DFT results

α-As2Te3 (C2/m) | r2SCAN+rVV10 shifted to the HSE06 gap | long-wavelength refractive index: 5.39 | optical permittivity ε_opt: 29.1 | index of refraction at 589 nm: 5.76 | long-wavelength Δn: 1.399 | birefringence at 589 nm: 1.186 | photon energy at which the direct absorption coefficient reaches 1 μm⁻¹: 0.90 eV [experiment: As2Te3 (phase not stated): refractive index = 3.8 (film, wavelength 1-8 um)]
monoclinic K3Sr2MoO6 (C2/m, no. 12) | r2SCAN+U shifted to the HSE06 gap | long-wavelength refractive index: 1.94 | optical permittivity ε_opt: 3.76 | index of refraction at 589 nm: 2.07 | long-wavelength Δn: 0.088 | birefringence at 589 nm: 0.214 | photon energy at which the direct absorption coefficient reaches 1 μm⁻¹: 2.02 eV